Computed values

[r2SCAN+rVV10] trigonal SiAs₄Te₇ [P3̄m1, No. 164]: E_above_hull = 73 meV/atom, cohesive energy of the solid = 2.84 eV/atom, ρ_calc = 6.17 g/cm3, spin-orbit-corrected formation energy per atom = 0.048 eV/atom
[r²SCAN] tetragonal Pd(BF₄)F [P4/n, No. 85], at 300 K: median phonon group velocity (heat-carrying modes) = 2.7 km s⁻¹
[r²SCAN] tetragonal intermetallic La₂MgSn [P4/mmm, No. 123] (remark: metallic, and in good metals electrons carry most of the heat): Pugh's ratio B/G = 1.88, longitudinal acoustic velocity = 3.69 km s⁻¹, S-wave velocity V_S = 2.06 km s⁻¹, mean sound speed = 2.29 km s⁻¹, Debye temperature T_D = 218 K, minimal lattice thermal conductivity (k_min) = 0.44 W m⁻¹ K⁻¹
[r²SCAN] α-Mn-type Mo₅Re₂₄: compression modulus = 360 GPa
[r2SCAN with HSE06 band edges] Er3Si5 on Si(111), with segregated Sn (remark: this method failed its lab check; 4f levels left out): electron Schottky barrier = 0.15 eV, hole Schottky barrier = 0.96 eV
[r²SCAN] BaNb2O3(PO4)2 [R-3c], (10-14) surface, ending in O over O, O and Nb: E − E_VBM of occupied surface states = 1.28 eV, scalar surface stress ½ Tr f (positive if tensile) = -1.0 N/m
[r2SCAN+rVV10] monoclinic thallium lanthanum plutonium selenide Tl₂LaPuSe₄ [P2/m, No. 10]: cell volume per atom = 30.8 Å³/atom
[r²SCAN] cubic intermetallic Zr₆Os₇Al₁₆ [Fm3̄m, No. 225]: Zr 4d contribution to N(E_F) in states per eV per Zr atom = 1.15, Os 5d contribution to N(E_F) in states per eV per Os atom = 0.60, Al 3p contribution to N(E_F) in states per eV per Al atom = 0.22
[r²SCAN] monoclinic Sm₃SbO₃ [C2/m, No. 12], at 600 K: median mean free path Λ of thermal energy carriers = 11 nm, median phonon group velocity (heat-carrying modes) = 2.2 km s⁻¹, thermal-conductivity-weighted median phonon lifetime = 4.8 ps
[r²SCAN] rhombohedral bismuth magnesium titanium oxide Bi₂MgTiO₆ [R3, No. 146]: square of the largest thickness-shear coupling factor k = 58.5 %, maximum clamped-film piezoelectric constant e_31,f = 6.57 C m⁻², maximum energy harvesting figure of merit = 59.0 GPa
[r²SCAN] LaAuIn [Pnma]: hyperbolic spectral bandwidth Δ(ħω) = 0.00 eV, interband ε_2 averaged over 800–2500 nm = 31
[rVV10] Fe2Ga2O5 [P-3m1]: formation energy per atom = -1.50 eV/atom
[r²SCAN] hexagonal lanthanum cadmium aluminum sulfide La₃CdAlS₇ [P6₃, No. 173], at 600 K: 50% thermal conductivity accumulation frequency at 100 nm grain size = 36 cm⁻¹, 90% thermal conductivity accumulation frequency at 100 nm grain size = 102 cm⁻¹
[r²SCAN] V2WMn [F-43m]: saturation magnetic polarisation J_s = 0.15 T, spin polarisation P(E_F) = -50 %
[PET-OMat-S (machine-learned potential)] tetragonal titanium iron hydride Ti₂FeH₂ [I4/mmm, No. 139]: compression modulus = 162 GPa
[r²SCAN] V6CoGa [Pm-3]: compression modulus = 204 GPa